DFT results

Task: estimate the r²SCAN with HSE06 band edges result for Fe on amorphous ZrO2 (remark: a learned potential made the glass; doubtful).
Answer: Schottky barrier height for holes 3.625 eV

Q: What does r²SCAN with hybrid band edges give for a film of AlLaO$_3$ on GaN (remark: a learned potential made the glass)?
A: The valence band offset of GaN with respect to AlLaO$_3$ is 0.904 eV.

Q: What does r²SCAN with hybrid band edges give for a film of Si$_{0.9}$B$_{0.1}$O$_{0.78}$N$_{0.78}$ on 4H-SiC (remark: a learned potential made the glass)?
A: The valence band offset of 4H-SiC with respect to Si$_{0.9}$B$_{0.1}$O$_{0.78}$N$_{0.78}$ is 0.845 eV.

Q: What does r²SCAN with HSE06 band edges give for largely disordered NbTl on amorphous HfSiO4 with 7 O/nm² between them (remark: a learned potential made the glass; doubtful)?
A: The Schottky barrier height for holes is 4.204 eV.